Simulation summary

DFT-PBEsol predicts that Y$_{2}$AuZn$_{3}$ (No. 99) has a lowest optical-branch frequency at the BZ center (negative for an imaginary mode) of 65.73 cm⁻¹.